Crystal; Space group; Case; Method; Mean IS (vs. CaSnO3 or SnO2) [mm/s]
BiPRb2Sn2; P3m1; 119Sn Mössbauer parameters; r²SCAN+rVV10; 2.44
AgBa2Rh3Sn4; P-4m2; 119Sn Mössbauer parameters; r²SCAN; 1.88
PSe2Sn6Te3; C2/m; 119Sn Mössbauer parameters; r²SCAN+rVV10; 3.33
InSn3Ti12; Pmmm; 119Sn Mössbauer parameters; r²SCAN; 1.48
MnSn8Y4; Pmm2; 119Sn Mössbauer parameters; r²SCAN; 2.10
CoLaSn2; Pnma; 119Sn Mössbauer parameters; r²SCAN; 1.87
Ba2Pt4ScSn3; P-4m2; 119Sn Mössbauer parameters; r²SCAN; 1.70
CrPt12Sn3; P4/mmm; 119Sn Mössbauer parameters; r²SCAN; 1.38